Simulation summary

r2SCAN+SOC run on AgBiOSe (space group P4/nmm) finished: VB spin splitting = 0.00 meV, valence-band spin-splitting constant = 0.00 eV Å, conduction-band spin splitting Δc = 0.00 meV, conduction-band spin-splitting constant α = 0.00 eV Å
r²SCAN run on niobium nickel indium carbide Nb4NiInC2 (space group P-6m2), neutral antisite indium on the niobium sublattice (In_Nb) (site 2 of 2), 32-atom supercell, referenced to the pure elements finished: defect formation energy = 2.28 eV
r²SCAN run on intermetallic Ba5In (space group C2/m) finished: elastic constant C11 = 19.9 GPa, elastic constant C12 = 6.5 GPa, elastic constant C13 = 2.9 GPa, elastic constant C22 = 22.9 GPa, elastic constant C23 = 6.8 GPa, elastic constant C33 = 16.0 GPa
PBEsol+DMFT run on yttrium manganese boride YMn2B2 (space group I4/mmm), neutral missing manganese atom (v_Mn), 25-atom supercell finished: maximum long-time d-shell magnetic moment in the paramagnetic phase = 1.260 μ_B, highest instantaneous on-site magnetic moment of the d electrons = 2.301 μ_B
r2SCAN+rVV10 run on rubidium iron sulfide Rb3Fe2S4 (space group Pnma), for T = 300 K finished: percentage ratio of third-order to harmonic forces under classical thermal sampling = 24, percentage of the inverse lifetime of heat-carrying phonons due to four-phonon collisions = 9, percentage contribution of tunneling to thermal conductivity = 18
r²SCAN run on Y8As3S4 (space group C2/m) finished: compression modulus = 84 GPa
r2SCAN+rVV10 run on Rb2KBi2Cl9 (space group P321) finished: E_hull = 44 meV/atom, atomization energy per atom = 3.10 eV/atom, D_calc = 3.50 g/cm³, formation energy per atom including spin-orbit coupling = -1.652 eV/atom
r2SCAN+U run on barium manganese oxide Ba6Mn5O16 (space group Cmce) finished: elastic constant C44 = 69.1 GPa, elastic constant C55 = 45.6 GPa, elastic constant C66 = 41.9 GPa
r²SCAN run on α-quartz silicon(IV) oxide, complex formed by a sulfur dopant on an oxygen site and a missing oxygen atom (S_O–v_O) finished: metastable (0/1+) CTL above the VBM = 0.98 eV
HSE run on intermetallic TiAu2Zn2(001) (space group Cmcm), 4.3-Å-thick slab finished: E_vac − EF = 4.43 eV
r2SCAN+rVV10 run on scandium tin telluride Sc2SnTe5 (space group C2/m) finished: D_calc = 5.67 g/cm³, energy relative to competing phases = 50 meV/atom, atomization energy per atom = 3.98 eV/atom, density of states at the Fermi energy = 0.24 per eV per atom
GW (G₀W₀@r2SCAN) run on 27R-carborundum (space group R3m), -3% uniaxial deformation along [1-100] finished: theoretical Eg^dir = 4.091 eV; vs expt.: unstrained SiC (3C, F-43m): smallest direct gap = 6.0 eV (298 K)
r²SCAN run on AsC2S3Y6 (space group C2/m) (remark: metallic, and in good metals electrons carry most of the heat) finished: Pugh's ratio B/G = 1.40, longitudinal sound velocity vL = 6.26 km s⁻¹, shear sound velocity = 3.79 km s⁻¹, Debye velocity = 4.19 km s⁻¹, characteristic Debye temperature Θ = 456 K, minimal lattice thermal conductivity (k_min) = 1.0 W m-1 K-1
r2SCAN+U run on rubidium copper iron fluoride Rb2Cu3FeF12 (space group C2/m) finished: volume = 14.8 Å³ per atom
r²SCAN run on scandium indium oxide Sc2In4O9 (space group P-3c1), for T = 300 K finished: Λ_median of heat-carrying phonons = 120 nm, median velocity of the phonons responsible for heat conduction = 3.2 km s⁻¹, median phonon lifetime (heat-carrying modes) = 32 ps
r2SCAN+rVV10 with HSE06 band edges run on ordered In0.875Al0.125As (space group F-43m), tin dopant on an indium site (Sn_In), Wyckoff 4a (0, 0, 0), at the chemical potential limit that most favors the defect (remark: further charges may be stable) finished: defect formation energy E^f for a mid-gap Fermi level = -0.25 eV
r²SCAN run on rubidium silver gold bromide Rb8AgAuBr6 (space group Immm) finished: theoretical band-gap energy = 2.59 eV
r2SCAN+rVV10 run on Tl2PtAs2S6 (space group P-3) finished: E_hull = 11 meV/atom, atomization energy per atom = 3.57 eV/atom, D_calc = 6.10 g/cm³, formation energy per atom including spin-orbit coupling = -0.321 eV/atom
r²SCAN run on intermetallic SrCuIn2 (space group Cmcm) finished: elastic constant C44 = 22.8 GPa, elastic constant C55 = 46.0 GPa, elastic constant C66 = 21.0 GPa
r²SCAN run on intermetallic ZrZnAl2 (space group P4/mmm) finished: elastic constant C11 = 222 GPa, elastic constant C12 = 60.9 GPa, elastic constant C13 = 55.0 GPa, elastic constant C33 = 221 GPa, elastic constant C44 = 85.6 GPa, elastic constant C66 = 94.6 GPa
r2SCAN+rVV10 run on Rb2MgGeTe4 (space group I-42m) finished: occupation n_4p per Rb atom = 6.0, band center ε_4p − E_VBM of occupied Rb states = -10.87 eV, occupation n_4s per Ge atom = 1.4, band center ε_4s − E_VBM of occupied Ge states = -8.66 eV, occupation n_4p per Ge atom = 2.5, occupation n_5s per Te atom = 1.8
B3LYP run on lanthanum silver indium oxide La7Ag8InO16 (space group R-3m) finished: volume = 19.5 Å³ per atom
r²SCAN run on strontium lanthanum copper nitride SrLaCuN2 (space group I4mm) finished: ΔHf = -0.95 eV/atom
r²SCAN run on K2O3Se2Ti2 (space group C2/m) finished: mh* along b = 0.52 m₀, hole effective mass at 17 degrees from the direction perpendicular to the bc plane = 4.9 m₀, m* of holes at 17° from the c-axis = 7.0 m₀
r²SCAN run on intermetallic Ni5PdCu6 (space group Immm) finished: mean Ni Bader volume = 11.1 Å3, mean Pd Bader volume = 15.0 Å3, mean Cu Bader volume = 10.9 Å3
HSEsol run on intermetallic SrPdZnAl2 (space group I4mm) finished: elastic stiffness coefficient c33 = 105.4 GPa, elastic stiffness coefficient c44 = 39.42 GPa, Poisson's ratio νH in the Hill approximation = 0.299, longitudinal sound velocity vl (polycrystalline) = 4.659 km s⁻¹, vt (polycrystal) = 2.494 km s⁻¹, θD from the mean sound velocity = 304.8 K
HSE run on ordered Hf0.5Zr0.5O2 (space group Pc), complex formed by an aluminum dopant on a hafnium site and a fluorine dopant on an oxygen site (Al_Hf–F_O), atomically ordered alloy (remark: the host may rearrange around Al_Hf(+1)) finished: Eb (Fermi level at the host's own trapped hole's level, > 0 is attractive) = 0.05 eV
r2SCAN+U run on zinc chromium vanadium oxide ZnCr2VO6 (space group P1) finished: elastic constant C45 = 6.4 GPa, elastic constant C46 = -7.6 GPa, elastic constant C56 = 0.3 GPa
PBEsol0 run on AtNaO3 (space group R3c) finished: volume = 14.7 Å³ per atom
r²SCAN run on La2SiO5 (space group P21/c) finished: ΔHf = -3.60 eV/atom
SCAN run on Pt2AgGa (space group P4/mmm) finished: average DOS within approximately ±0.4 eV of the Fermi level = 0.237 states/eV per atom
r²SCAN run on Zr3Cu4Si2 on ZnO(10-10) finished: interface energy E_int = -3.86 J/m^2